Calculated properties

perovskite URbO3, temperature: 300 by hybrid DFT (HSE06) => fractional four-phonon scattering rate Γ4/Γ_tot of heat-carrying phonons at 300 K from the HSE06 Boltzmann transport equation (BTE) 9.7 %, κ-weighted median phonon MFP (HSE06, BTE, 300 K) 9.0 nm